Calculated properties

With r2SCAN, we obtain for Y5SeS4 (space group C2/m) a mean Bader basin volume (Y) of 15.5 Å³, a mean Bader basin volume (Se) of 30.4 Å³ and a mean Bader basin volume (S) of 27.2 Å³.
Calculations on Ti4Mo2Al3 (space group C2/m) with r2SCAN yield a field gradient Vzz (Mo) of 9.29 ×10²¹ V/m², a field gradient's asymmetry (Mo) of 0.42, a quadrupole coupling size (Mo) of 4.94 MHz and a highest NQR line (Mo) of 1.44 MHz.
Calculations on KLiFe2Cl8 (potassium lithium iron chloride) (space group C2/m) with r²SCAN+U+rVV10 yield a volume of 26.5 Å³ per atom.
Calculations on amorphous SiO2-doped Ta2O5 (9.5 mol% SiO2) with r²SCAN+rVV10 (remark: a learned potential made the glass) yield a density of 7.21 g/cm³.
Calculations on ZrTeS (space group P3m1) with r²SCAN+rVV10 yield a plasma frequency of 0.39 eV, a rms Fermi velocity of 2.30 ×10⁵ m/s, a resistivity times mean free path of 883 ×10⁻¹⁶ Ω m², a lowest plasma frequency of 0.14 eV, a highest plasma frequency of 0.46 eV and a resistivity times mean free path along best axis of 643 ×10⁻¹⁶ Ω m².
Calculations on Cs2Ag2HfS4 (cesium silver hafnium sulfide) (space group C222) with a thermal average over PBEsol's bands (fitted to HSE06's, with spin-orbit coupling) yield an electrons' conductivity mass on HSE06's bands of 0.475 mₑ and a holes' conductivity mass on HSE06's bands of 0.955 mₑ.
Calculations on Dy3CoAlS7 (dysprosium cobalt aluminum sulfide) (space group P63) with r2SCAN yield an electrons per atom (filled shells, Dy 5d) of 1.8, an electrons per atom (filled shells, Co 3d) of 7.4, a band centre from the valence band top (filled shells, Co 3d) of -2.50 eV, an electrons per atom (filled shells, Al 3p) of 1.6, an electrons per atom (filled shells, S 3p) of 4.8 and a band centre from the valence band top (filled shells, S 3p) of -2.68 eV.
With r2SCAN, we obtain for GdI2Br (space group C2/m) a bulk modulus of 6 GPa.
With r²SCAN+rVV10, we obtain for the monoclinic LaTaO4(100)/rhombohedral BiFeO3(11-20) interface a work of separation of 1.47 J/m², a shortest distance across of 2.24 Å and an interface dipole of -0.52 eV.
With r²SCAN+rVV10, we obtain for LaC (space group C2/m) an interband ε2 (0.5 eV) of 26, an interband ε2 (0.75 eV) of 26, an interband ε2 (1 eV) of 26, an interband ε2 (1.25 eV) of 19, an interband ε2 (1.5 eV) of 13 and an interband ε2 (2 eV) of 7.2.
With PBEsol, we obtain for CaPtMnSi2 (space group I-4m2) a net magnetic moment of 0.26 μB per atom.
With HSE06, we obtain for GaTeF (space group Pm) a calculated band gap of 2.88 eV.
With r²SCAN shifted to the HSE06 gap, we obtain for LaCu(SO4)2 (space group P-3m1) an onset of direct absorption at 1 per μm of 4.02 eV, a calculated onset above band gap of 0.03 eV, an onset of direct absorption at 10 per μm of 4.69 eV, a direct absorption at 589 nm of 0.00 per μm and an efficiency of an ideal solar cell 0.5 μm thick by direct absorption of 0.0 %.
With r²SCAN+rVV10, we obtain for 1T-vanadium(IV) sulfide a log moment slope with log volume of 0.63 and a hydrostatic bulk modulus of 35.3 GPa.
With r2SCAN, we obtain for YAu3Al7 (space group R-3c) a plasma frequency of 3.53 eV, a rms Fermi velocity of 6.92 ×10⁵ m/s, a resistivity times mean free path of 28.8 ×10⁻¹⁶ Ω m², a lowest plasma frequency of 2.11 eV, a highest plasma frequency of 4.06 eV and a resistivity times mean free path along best axis of 22.5 ×10⁻¹⁶ Ω m².
With r2SCAN, we obtain for the Mn-Rh compound Mn3Rh (space group I4/mmm) a net magnetic moment of 0.05 μB per atom.